## La6Pd5Ag (space group Immm)
r²SCAN results
real dielectric function ε1(633 nm): 6.5
optical dielectric constant (imaginary part, 633 nm): 18

## Ti-Ir compound TiIr (space group Pm3̄m, #221), (111) facet, outermost layer half a plane of Ir, subsurface Ti
r²SCAN results
electron work function: 4.18 eV

## NaGaTe₂ (sodium gallium telluride) (space group I4/mcm, #140), start: r²SCAN
G0W0 from r²SCAN results
smallest direct quasiparticle gap from G0W0 on top of r2SCAN: 1.45 eV
energy difference between the lowest direct and fundamental quasiparticle gaps (G₀W₀, r²SCAN starting point): 0.20 eV

## Sr-Y-Zn compound Sr₅YZn₆ (space group Cmmm, #65)
r²SCAN results
volume-normalised absorption cross-section of a small spherical particle in water over 400–700 nm: 29 μm²/μm³
volume-normalised absorption cross-section of a small spherical particle in water over 700–1350 nm: 7.8 μm²/μm³

## SrY3Cu4O8 (space group R-3m), (21-31) surface
r²SCAN results
surface energy γ: 0.85 J m⁻²

## Sr₂CaS₃ (strontium calcium sulfide) (space group Immm, #71)
r²SCAN+rVV10 results
hole eff. mass (b direction): 0.85 m_0
hole mass along the a-axis: 0.94 m_0
c-axis hole mass mh,c: 0.96 m_0

## Cu₃Ag₃O₂ (copper silver oxide) (space group P1, #1)
GGA-PBEsol results
isotropic aggregate VP: 4.444 km/s
S-wave velocity of the polycrystalline material: 1.924 km/s
Debye temperature ΘD from the average sound velocity: 277.4 K

## B₃PAsSb (space group Imm2, #44), pressurized to 6 GPa
WC results
volume: 13.6 Å3/atom

## C₁₂H₈CdN₂O₄S (space group P4̄2₁m, #113)
r²SCAN with spin–orbit coupling results
SOC-induced valence-band spin splitting: 0.00 meV
conduction-electron spin splitting: 0.00 meV

## Np(P2S6)2 (space group I41/a)
r²SCAN results
gravimetric heat capacity at constant volume (298 K): 0.477 J/g·K

## MgFeAlO₄ (magnesium iron aluminum oxide) (space group Imma, #74), temperature: 300
Boltzmann equation in r²SCAN+U results
r2SCAN+U BTE mode-averaged phonon linewidth normalized by frequency at 300 K: 0.75 %
proportion of κ_lat due to intermode phonon tunnelling at 300 K (Boltzmann transport, r²SCAN+U): 1.77 %

## CuTiLa₂As₂O₂ (space group P4̄m2, #115)
r²SCAN results
shear modulus G: 44.9 GPa
elastic modulus: 114 GPa
Poisson ratio (ν): 0.28
ρ_calc: 6.26 g/cm3
modulus of hydrostatic compression: 83.3 GPa
universal anisotropy factor AU: 0.41

## TiZrCSe (space group P3̄m1, #164)
r²SCAN results
C11: 303 GPa
C12: 81.3 GPa
C13: 93.8 GPa
C33: 322 GPa
C44: 131 GPa
C14: -11.6 GPa

## B1 ZnSe, free holes
HSE06 with spin–orbit coupling results
thermopower S with 1e+18 carriers/cm³ at 600 K: 48 μV/K
thermopower S with 1e+19 carriers/cm³ at 600 K: 50 μV/K
thermopower S with 1e+20 carriers/cm³ at 600 K: 66 μV/K
thermopower S with 1e+21 carriers/cm³ at 600 K: 114 μV/K

## CaGeN₂ (space group P4₁2₁2, #92)
HSE results
calculated Eg^dir: 4.07 eV
calculated band gap including spin-orbit coupling: 4.07 eV

## Ge₂₈Te₄₈Se₂₄ glass
r²SCAN+rVV10 results
remark: a learned potential made the glass; its conductivities tend to be high
minimum thermal conductivity at 300 K (Cahill-Pohl model): 0.25 W/m-K
Cahill-Pohl lower limit to the thermal conductivity at high T: 0.25 W/m-K
longitudinal sound velocity: 2.25 km/s
vT: 1.21 km/s

## BaSrVS₄ (barium strontium vanadium sulfide) (space group P2₁/m, #11)
r²SCAN+rVV10 results
Ba phonon band center: 79 cm^-1
Sr phonon band center: 102 cm^-1
V phonon band center: 279 cm^-1
S phonon band center: 208 cm^-1

## LaScO₃/SrZrₓTi₁₋ₓO₃ (x = 0.5), coherently strained to (001)-oriented LaScO₃
a dielectric-dependent hybrid with spin–orbit coupling results
VBM of the first layer relative to the second layer: 0.084 eV
calculated bandgap of the first layer: 6.168 eV
calculated bandgap of the second layer: 4.502 eV

## C14H28N12O10 (space group P-1)
r²SCAN+rVV10 results
hole effective mass mh* at 17° from the (001) normal: 4.0 m_0
effective hole mass along a direction 17° from the a axis: 11 m_0

## Ti-Nb-Zn compound Ti₂NbZn₃ (space group P4/mmm, #123)
r²SCAN results
worst-axis resistivity scaling figure of merit ρ0 × λ: 28.4 ×10⁻¹⁶ Ω m²

## AgCuGa2O4 (space group P-6m2), O vacancy, site 2g at 0 0 0.18, in the growth that favours it most
r²SCAN with HSE06 band edges results
remark: further charges may be stable
E_form (EF at midgap): 2.79 eV

## Ba3Bi2Sb4 (space group C2/m)
r²SCAN+rVV10 results
D(EF): 0.18 per eV per atom

## VBiO₅ (vanadium bismuth oxide) (space group C2/c, #15)
GGA-PBEsol results
volume: 15.9 Å3/atom

## CaMg₂VF₈ (calcium magnesium vanadium fluoride) (space group Cmmm, #65)
r²SCAN+U shifted to the HSE06 gap results
photon energy at which the direct absorption coefficient reaches 1 μm⁻¹: 6.32 eV
calculated onset energy in excess of the band gap Eg: 2.43 eV
photon energy at which the direct absorption coefficient reaches 10 μm⁻¹: 6.48 eV
optical absorption coefficient for vertical transitions at a wavelength of 589 nm: 0.00 per μm
ideal PCE at 0.5 μm absorber thickness (direct transitions only): 0.0 %

## Zr5Ga2Sb (space group Fmmm), Ge substituting for Sb, 1 in 4
r²SCAN results
ΔE_sub: 0.39 eV

## Rb₂ScInO₄ (rubidium scandium indium oxide) (space group P3̄m1, #164)
r²SCAN shifted to the HSE06 gap results
refractive index at 589 nm (E ⊥ c): 1.96
refractive index nc at 589 nm: 1.89

## YAuC2 (space group Amm2), on the lattice of YRhC2
GGA-PBEsol results
calculated Eg: 0.00 eV

## Y-V-Ir compound Y₂VIr₃ (space group R3̄m, #166)
r²SCAN results
intraband plasma frequency Ωp: 4.6 eV
Fermi-surface rms of the electron group velocity: 0.51 ×10⁶ m/s
ω_log: 18 meV
ħω̄_2: 21 meV
Eliashberg function moment 2∫ω α²F(ω) dω: 140 meV²
λ-weighted median phonon energy: 18 meV

## CdP (space group Pbca), no spin
r²SCAN results
formation enthalpy: -0.14 eV per atom

## Hg-In compound HgIn (space group R3̄m, #166)
r²SCAN results
root-mean-square displacement of Hg along one axis at 0 K: 0.049 angstrom
root-mean-square displacement of In along one axis at 0 K: 0.056 angstrom

## CaInAlGe₂ (calcium indium aluminum germanide) (space group P3m1, #156)
PET-OMAD-S (machine-learned potential) results
lowest Γ-point phonon frequency excluding acoustic modes (imaginary reported as negative): 65.29 cm^-1

## AuInS₂ (gold indium sulfide) (space group Pccm, #49)
r²SCAN+rVV10 results
pressure derivative of the band gap: -190 meV/GPa
calculated hydrostatic deformation potential of the gap (dE_g/dlnV): 4.63 eV
calculated direct-gap volume deformation potential aV: 3.68 eV
modulus of hydrostatic compression: 24.4 GPa